First-principles data

When chalcopyrite MgSnAs2 is calculated with PBEsol, with HSE06's band energies, the acoustic-mode share of the resistance to electron transport, to the nearest 5 percent is 0.00 %, the electron transport relaxation time τe is 230 fs, the electron mobility μe along the most favorable axis, from full electron–phonon matrix elements is 4000 cm²/Vs, the thermopower magnitude at an electron density of 10¹⁸ cm⁻³ from the same model is 170 μV/K, the HSE06 electron DOS effective mass is 0.09 m_e and the ab-plane electron mobility μe for tetragonal, trigonal or hexagonal symmetry is 4000 cm²/Vs.